Calculated properties

Formula & Symmetry & Theory & Hole effective mass (harmonic mean over directions) [mₑ] & G$_H$ [GPa] & E$_{VRH}$ [GPa] & Poisson's ratio from the Hill-averaged bulk and shear moduli \\
\hline
Mo2S3Te & P2/m & rVV10 & 0.956 & 31.06 & 77.56 & 0.248 \\